Compound; Space group; Method; Result
potassium chromite (KCrO2); C2/m; SevenNet-0 (machine-learned potential); unit cell volume (8 atoms) 101.6 Å³
Mo3Ca2O8; P63mc; HSE06; "conventional cell volume 324.0 Å³; number of formula units Z 2; volume per atom 12.46 Å³"